Computed values

- LiSi in Cmcm: DFT-r2SCAN density 1.67 g/cm³, cohesive energy 3.24 eV/atom, states at Fermi level 0.221 per eV per atom [expt.: LiSi (I41/a): density 1.852 g/cm³]
- rhombohedral KTaB2O6 in R-3, #148: DFT-r2SCAN density 4.47 g/cm³, energy above competing phases 10 meV/atom, cohesive energy 6.59 eV/atom
- Dy4Se7 in P-4m2: DFT-r2SCAN density 7.57 g/cm³, energy above competing phases 48 meV/atom, states at Fermi level 0.09 per eV per atom
- W(PO4)N in Cmc21: DFT-r2SCAN density 4.84 g/cm³, cohesive energy 5.87 eV/atom
- orthorhombic CuTe in Cmcm, #63: r2SCAN+rVV10 density 6.72 g/cm³, cohesive energy 3.37 eV/atom, states at Fermi level 0.366 per eV per atom [expt.: CuTe (Pmmn): cohesive energy 578 kJ/mol (heats of formation); CuTe (orthorhombic, Pmmn): density 7.09 g/cm³ (298 K)]
- GeF2 in Pnma: r2SCAN+rVV10 density 4.07 g/cm³, energy above competing phases 44 meV/atom, cohesive energy 4.12 eV/atom [expt.: GeF2 (P212121): cohesive energy 4.19 eV per atom (heats of formation); GeF2 (orthorhombic, P212121): density 3.64 g/cm³ (298 K)]
- tetragonal MnLi2F6 in I41/amd, #141: DFT-r2SCAN density 1.52 g/cm³, energy above competing phases 111 meV/atom, cohesive energy 4.15 eV/atom
- PtAuTe3 in R3m, no spin: optB86b-vdW density 9.69 g/cm³, states at Fermi level 0.371 per eV per atom
- cubic Si2O3Cl2 in I213, #199: DFT-r2SCAN density 1.86 g/cm³, energy above competing phases 14 meV/atom, cohesive energy 5.37 eV/atom
- LiYPdPb in F-43m: DFT-PBE density 8.48 g/cm³, energy above competing phases -1 meV/atom, cohesive energy 3.76 eV/atom
- monoclinic CrCO3 in C2/m, #12: r2SCAN+U density 2.70 g/cm³, energy above competing phases 245 meV/atom
- CsFe2P2 in I4/mmm: r2SCAN+rVV10 density 4.73 g/cm³, energy above competing phases -38 meV/atom, cohesive energy 4.04 eV/atom, states at Fermi level 0.38 per eV per atom